{"compound": "trigonal CoAg2Cu3(10-10) surface", "space_group": "P-3m1", "system": "9.2 Å slab", "method": "GAM", "work function [eV]": 4.2}
{"compound": "tetragonal CaPtSi3", "space_group": "I4mm", "method": "DFT (r2SCAN)", "volume [Å³/atom]": 18}
{"compound": "orthorhombic ThReB4", "space_group": "Cmmm", "system": "holes", "method": "r²SCAN + SOC", "remark": "The undoped crystal's own electrons and holes change the coefficient by 10 μV/K or more up to 10²¹ per cm³ at 300 K, up to 10²¹ at 600 K and up to 10²¹ at 900 K, and the second set's often at heavier doping and lower temperature too. Those values, of which some even have their sign reversed, hang on the overlap, and on giving electrons and holes the same relaxation time. r2SCAN can close a real gap. HSE06 gives these bands no gap", "Seebeck coefficient at 300 K (doping 1e+18 per cm³) [μV/K]": -7, "Seebeck coefficient at 300 K (doping 1e+19 per cm³) [μV/K]": -7, "Seebeck coefficient at 300 K (doping 1e+20 per cm³) [μV/K]": -7, "Seebeck coefficient at 300 K (doping 1e+21 per cm³) [μV/K]": -8}
{"compound": "orthorhombic Mg3WN4", "space_group": "Pmn21", "method": "DFT (r2SCAN)", "energy above hull [meV/atom]": 0.0, "cohesive energy [eV/atom]": 5.11, "density [g/cm³]": 5.05, "formation energy with spin-orbit coupling [eV/atom]": -1.069}